{"compound": "TlMgScTe3", "space_group": "P21/m, monoclinic", "method": "r2SCAN+rVV10", "Tl 6s PDOS per atom integrated over occupied states": 1.9, "Tl 6s-band center vs. VBM (occupied states) [eV]": -5.07, "Tl 6p PDOS per atom integrated over occupied states": 1.0, "Sc 3d PDOS per atom integrated over occupied states": 1.7, "Sc 3d-band center vs. VBM (occupied states) [eV]": -2.17, "Te 5s PDOS per atom integrated over occupied states": 1.8}
{"compound": "Zr3Au2Ga4", "space_group": "C2/m", "method": "r2SCAN meta-GGA", "interband contribution to ε_2 at 3 eV": 17, "interband contribution to ε_2 at 5 eV": 11}
{"compound": "LaNiAgSi2", "space_group": "P4/nmm, tetragonal", "method": "r2SCAN meta-GGA", "interband contribution to ε_2 at 3 eV": 11, "interband contribution to ε_2 at 5 eV": 9.1}
{"compound": "ordered NaTlAs0.75P0.25", "space_group": "P1, triclinic", "method": "DFT (PBEsol)", "formation enthalpy [eV per atom]": -0.14}
{"compound": "MgZn12", "space_group": "I4/mmm", "method": "r2SCAN meta-GGA", "ħω_p [eV]": 6.65, "square root of the mean-square Fermi velocity [×10⁵ m/s]": 9.95, "product of electrical resistivity ρ and carrier mean free path λ [×10⁻¹⁶ Ω m²]": 11.8, "plasma frequency along the direction where it is lowest [eV]": 6.29, "plasma frequency along the direction where it is highest [eV]": 7.33, "ρλ along the most favorable axis [×10⁻¹⁶ Ω m²]": 10.7}
{"compound": "Ti3W(PO4)6", "space_group": "R3, rhombohedral", "system": "Al replacing Ti, site at 0 0 0, multiplicity 3, Wyckoff letter a", "method": "r2SCAN with HSE06 band edges", "remark": "further charges may be stable", "no. of unpaired e⁻ (charge 0)": 1, "no. of unpaired e⁻ (charge -1)": 0.00}
{"compound": "La2Zn2I", "space_group": "P-6m2", "method": "MACE-MPA-0 (machine-learned potential)", "VRH shear modulus G [GPa]": 21.08, "Young's modulus (Voigt–Reuss–Hill average) [GPa]": 54.06, "elastic stiffness coefficient c11 [GPa]": 68.18, "elastic stiffness coefficient c12 [GPa]": 25.65, "elastic stiffness coefficient c13 [GPa]": 30.47, "elastic stiffness coefficient c33 [GPa]": 62.95}
{"compound": "Na2Ba6Cr2Ru2O17", "space_group": "P63/mmc, hexagonal", "method": "r2SCAN meta-GGA", "O 2p PDOS per atom integrated over occupied states": 5.0, "O 2p-band center vs. VBM (occupied states) [eV]": -3.92}
{"compound": "CsCdUI6", "space_group": "P312", "method": "r2SCAN+U", "m(U) [μB]": 2.86}
{"compound": "Ba2NH", "space_group": "R-3m", "method": "r2SCAN meta-GGA", "shear elastic modulus [GPa]": 20.7, "Young modulus [GPa]": 51.9, "Poisson's ratio": 0.26, "mass per unit volume [g cm⁻³]": 5.01, "hydrostatic bulk modulus [GPa]": 34.9, "universal anisotropy index A^U": 0.37}
{"compound": "Mg2Co2Al", "space_group": "Immm, orthorhombic", "method": "r2SCAN meta-GGA", "net magnetization [μ_B/atom]": 0.00}
{"compound": "monoclinic HfSe3(001) deposited on tetragonal Ag2BaGeS4(110)", "method": "r2SCAN+rVV10", "work of interfacial separation [J/m²]": 0.44, "shortest interatomic distance across the interface [angstrom]": 2.78, "interface dipole barrier [eV]": 0.93}